First-principles data

Task: estimate the r2SCAN+rVV10 result for a-Ge15Se85 (remark: a learned potential made the glass).
Answer: mass density ρ_m 4.236 g/cm^3, tensile modulus 13.962 GPa, average coordination number 2.303, bond length averaged over all bonds 2.373 Å and formation energy -0.045 eV/atom

Q: What does r2SCAN meta-GGA give for Ba3Pb(SO4)4 (#6)?
A: The bulk modulus is 59 GPa.

Q: What does HSE06 hybrid DFT give for ordered Sn0.125Si0.875 (#8) (-1.6% biaxial strain in the (001) plane)?
A: The volume per atom is 21.2 Å^3/atom.

Task: estimate the r2SCAN meta-GGA result for La3Al (#221).
Answer: superconducting pairing gap 3.5 meV, relative spread of the superconducting gap 17 %, superconducting London penetration depth 94 nm, coherence length in the superconducting state 5.3 nm, phonon-enhanced Sommerfeld coefficient 62 mJ/(K² mol of formula units) and N(E_F) for both spins 1.69 per eV per atom

Task: estimate the r2SCAN+rVV10 result for NiPtBi4 (#10).
Answer: computed 1L band gap 0.00 eV

Task: estimate the r2SCAN+rVV10 result for AgCuCdSnSe4 (I-4).
Answer: mass per unit volume 5.78 g/cm^3, decomposition energy (negative if stable) 24 meV/atom, cohesive energy E_c 3.26 eV/atom and DOS(E_F) 0.00 per eV per atom

Task: estimate the r2SCAN+rVV10 result for Pnma LaCrO3(110) on P3221 SiO2(10-10).
Answer: minimum atom–atom distance between film and substrate 1.61 Å

Task: estimate the r2SCAN meta-GGA result for LaMgPd4 (#216).
Answer: Pd–Pd nearest-neighbor distance 2.68 Å, closest La–Pd contact distance 3.17 Å and closest Mg–Pd contact distance 3.17 Å

Q: What does r2SCAN meta-GGA give for Sn4GeSe5 (I4)?
A: The r2SCAN gap without SOC is 0.44 eV.

Q: What does r2SCAN+rVV10 give for Rb3KNa2Br6 (#12)?
A: The principal EFG component V_zz at the K site is 0.91 ×10²¹ V/m², the η_Q(K) is 0.67, the size of the K NMR quadrupolar coupling C_Q is 1.32 MHz, the highest NQR transition frequency for K is 0.709 MHz, the principal EFG component V_zz at the Na site is 0.21 ×10²¹ V/m² and the η_Q(Na) is 0.25.

Task: estimate the r2SCAN meta-GGA result for MoBr3 (#167) (remark: not the ground state).
Answer: softest optical mode frequency at q = 0 (negative if unstable) 65.55 1/cm

Task: estimate the r2SCAN meta-GGA result for Ti12Zn3Ga (#123).
Answer: per-atom electron population of the occupied Ga(4p) states 2.8 and mean energy of the filled gallium 4p states measured from the Fermi level -2.57 eV